Computed values

| Formula | Symmetry | Theory | Stiffness matrix element C11 [GPa] | Stiffness matrix element C12 [GPa] | Stiffness matrix element C13 [GPa] | Stiffness matrix element C22 [GPa] | Stiffness matrix element C23 [GPa] | Stiffness matrix element C33 [GPa] |
|---|---|---|---|---|---|---|---|---|
| ScVAl | Imma | r2SCAN | 121 | 56.3 | 71.5 | 178 | 59.5 | 164 |